Computed values

PET-OMat-S (machine-learned potential) gives Ni6AlBi (Pmm2) a cell volume (8 atoms) of 100.9 Å³.

MACE-MPA-0 (machine-learned potential) gives hexagonal Mn₃Ge (P6₃/mmc) a unit cell volume of 94.95 Å³, a number of formula units Z of 2 and a volume per atom of 11.87 Å³.

PET-OMat-S (machine-learned potential) gives intermetallic Zr₅NbAu₂ (P-4m2) a unit cell volume of 164.8 Å³ and a number of formula units Z of 1.

r2SCAN gives marcasite-type nickel diarsenide a conventional cell volume (6 atoms) of 97.56 Å³.

r2SCAN predicts that Ag2FeSnSe4 (Pmn21) has a volume of the conventional unit cell of 421.4 Å³ and a number of atoms in the cell of 16.

r2SCAN predicts that Zr2TaIr (P42/mmc) has a conventional cell volume (Z = 2) of 149.3 Å³.

LDA gives Ir2Ni (P-3m1) a unit-cell volume (Z = 1) of 38.24 Å³ and a volume per atom of 12.75 Å³.

r2SCAN predicts that the yttrium platinum aluminum germanide Y₃PtAl₃Ge₂ (P-62m) has a unit cell volume of 178.0 Å³ and a number of formula units Z of 1.

PET-OMat-S (machine-learned potential) gives TiZnCu₂S₂Se₂ (P1) a unit-cell volume of 166.5 Å³ and a number of atoms in the cell of 8.

r2SCAN predicts that intermetallic Pd₃Ag₅ (Cmmm) has a unit-cell volume of 260.6 Å³, a number of formula units Z of 2 and a volume per atom of 16.29 Å³.

PBE gives C15 Zn₂Hf a unit-cell volume (24 atoms) of 396.7 Å³.

r2SCAN gives the tantalum tungsten nitride Ta₂WN₃ (P-62m) a unit-cell volume (6 atoms) of 67.21 Å³ and a volume per atom of 11.20 Å³.

r2SCAN predicts that Na2Al2PoTe3 (Fmm2) has a unit cell volume of 961.8 Å³ and a number of formula units Z of 4.

PBEsol gives W₂Sc₂BC₂ (P1) a unit cell volume (Z = 2) of 182.0 Å³.

PBEsol gives Zr4Nb4BiSb3 (Amm2) a conventional cell volume of 501.0 Å³ and a number of atoms in the cell of 24.

PBE gives the rubidium lutetium titanium oxide RbLuTi₂O₆ (Amm2) a cell volume V of 250.6 Å³ and a number of atoms in the cell of 20.

HSE06 gives the hafnium niobium oxide HfNb₃O₆ (R-3) a volume of the conventional unit cell (hexagonal axes) of 831.6 Å³, a number of atoms in the cell of 60 and a volume per atom of 13.86 Å³.

PBEsol gives the ruthenium cobalt zinc germanide RuCoZnGe (F-43m) a unit cell volume of 197.5 Å³, a number of atoms in the cell of 16 and a volume per atom of 12.35 Å³.

PBEsol gives intermetallic Co₂ZnAl₃ (P4/mmm) a volume of the conventional unit cell of 74.47 Å³, a number of atoms in the cell of 6 and a volume per atom of 12.41 Å³.

r2SCAN gives CuAlMo2O8 (P-1) a unit cell volume of 238.7 Å³ and a number of atoms in the cell of 12.

PET-OMat-S (machine-learned potential) gives Na2PtGeO4 (P-3m1) a conventional cell volume (Z = 1) of 119.2 Å³ and a volume per atom of 14.90 Å³.

PET-OMat-S (machine-learned potential) predicts that intermetallic Co₄HfAl₃ (Im-3m) has a cell volume V of 203.3 Å³ and a number of formula units Z of 2.

r2SCAN gives lanthanum yttrium oxide (LaYO₃) (P-3m1) a unit cell volume (10 atoms) of 149.7 Å³.

PBEsol gives intermetallic AgCu₃Bi₃ (I4mm) a cell volume (Z = 2) of 281.9 Å³.

PET-MAD-S 1.6 (machine-learned potential) gives the tungsten aluminum carbide W₂AlC (P6₃/mmc) a cell volume V of 106.0 Å³ and a number of atoms in the cell of 8.

r2SCAN gives the strontium yttrium gallium telluride SrYGaTe₄ (Pnma) a volume of the conventional unit cell (Z = 4) of 1034 Å³.

r2SCAN+rVV10 gives intermetallic HfCoGa₅ (P4/mmm) a volume of the unit cell (7 atoms) of 108.5 Å³ and a volume per atom of 15.50 Å³.

PBE predicts that delafossite RhCuO₂ (R-3m) has a unit cell volume (hexagonal axes) of 145.2 Å³ and a number of atoms in the cell of 12.

HSE06 gives titanium oxysulfate (TiO(SO₄)) (Pnma) a volume of the unit cell (Z = 4) of 382.5 Å³.

PBE gives L12 Ni₃Fe (Pm-3m) a cell volume V of 44.52 Å³ and a number of atoms in the cell of 4.

r2SCAN gives the copper titanium telluride CuTiTe₂ (P2₁/m) a cell volume V (8 atoms) of 188.0 Å³ and a volume per atom of 23.50 Å³.

r2SCAN+rVV10 gives Cs2NaYAt6 (Fm-3m) a volume of the unit cell (40 atoms) of 1924 Å³.